HSE gives NaAg3Br3I [P4/mmm, tetragonal] (remark: doubtful: the cell and its end members may not have kept one structure) a Na4Br3I–Ag4Br3I mixing energy (Pm-3m endmembers as reference) of 7.082 meV per atom.